First-principles data

According to PBE+D3, (SCl2)(SCl3)2(SO4) (C2) has a heat of formation of -0.48 eV atom⁻¹.
At the r²SCAN level, Zr5Pb3Se (P63/mcm) shows a heat of formation of -0.68 eV atom⁻¹.
At the r²SCAN+rVV10 level, TlAuSe (Cmcm) shows a heat of formation of -0.24 eV atom⁻¹.
According to HSE, Ge1 In1 O6 Sb1 (P4₂nm) has a heat of formation of -1.54 eV atom⁻¹.
At the r²SCAN level, beta-copper pyroarsenate shows a heat of formation of -1.09 eV atom⁻¹.
At the r²SCAN+rVV10 level, Ba4 Sb1 Se2 (Cmmm) shows a heat of formation of -1.75 eV atom⁻¹.
At the r²SCAN+rVV10 level, Cr1 I1 Se1 (P4₂/mmc) shows a heat of formation of -0.72 eV atom⁻¹.
At the r²SCAN level, C1 Mo1 W1 (P3m1) shows a heat of formation of -0.05 eV atom⁻¹.
According to r²SCAN+rVV10, cubic rubidium lead bromide (Pm3̄m) has a heat of formation of -1.37 eV atom⁻¹.
According to r²SCAN+D4, Hg3AsSe4Br (P63mc) has a heat of formation of -0.30 eV atom⁻¹.
According to r²SCAN+rVV10, alpha-lithium aluminum hydride (P2₁/c) has a heat of formation of -0.20 eV atom⁻¹. Measurements on it find a formation enthalpy of -117 kJ/mol (monoclinic, 298.15 K).
At the r²SCAN level, Li2 O12 W3 Zn2 (P1) shows a heat of formation of -2.15 eV atom⁻¹.
At the r²SCAN level, La3 Ni4 (Immm) shows a heat of formation of -0.26 eV atom⁻¹.
At the r²SCAN level, MgNbAu2Sn2 (I-42d) shows a heat of formation of -0.19 eV atom⁻¹.
According to PET-OMat-S (machine-learned potential), Ir2 Ta1 Ti1 (P4/mmm) has a heat of formation of -0.73 eV atom⁻¹.
According to r²SCAN, Li7BaCd (Amm2) has a heat of formation of -0.03 eV atom⁻¹.
According to r²SCAN, Cu3 Nb1 S2 Te2 (Cmm2) has a heat of formation of -0.54 eV atom⁻¹.
At the r²SCAN+rVV10 level, I1 K3 S1 (Pm3̄m) shows a heat of formation of -1.34 eV atom⁻¹.
According to r²SCAN, P1 Re1 Ru1 (Pnma) has a heat of formation of -0.34 eV atom⁻¹.
At the r²SCAN+rVV10 level, As2 Br1 Cl6 K1 (Cmc2₁) shows a heat of formation of -1.10 eV atom⁻¹.
At the r²SCAN level, Bi2 Pd1 (I4/mcm) shows a heat of formation of -0.13 eV atom⁻¹.
According to GGA-PBEsol, Si2CSn (Fmm2) has a heat of formation of 0.40 eV atom⁻¹.
At the r²SCAN level, Cd1 K1 Sb1 (P6₃/mmc) shows a heat of formation of -0.52 eV atom⁻¹.
According to r²SCAN, Po1 Pt1 Th1 (P4/nmm) has a heat of formation of -1.15 eV atom⁻¹.
According to r²SCAN, Heusler ScAu₂Al has a heat of formation of -0.73 eV atom⁻¹.
At the r²SCAN level, Au2 Ba1 O4 (Cmmm) shows a heat of formation of -1.13 eV atom⁻¹.
According to TPSS, SnCdSe2 (R-3m) (remark: doubtful: it includes the strain energy of another functional's geometry) has a heat of formation of -0.49 eV atom⁻¹.
According to r²SCAN, IrO2 (I4/m) has a heat of formation of -0.80 eV atom⁻¹. Measurements on IrO2 (P42/mnm) find a formation enthalpy of -250 kJ/mol.
At the r²SCAN+rVV10 level, F3 Tl1 V1 (P6₃/mmc) shows a heat of formation of -2.56 eV atom⁻¹.
According to r²SCAN, Al1 La2 Mg1 (Fm3̄m) has a heat of formation of -0.27 eV atom⁻¹.
According to r²SCAN, barium metaniobate (BaNb₂O₆) (P4) has a heat of formation of -3.10 eV atom⁻¹.
At the r²SCAN level, Ni9 Ta2 Zn1 (P4/mmm) shows a heat of formation of -0.28 eV atom⁻¹.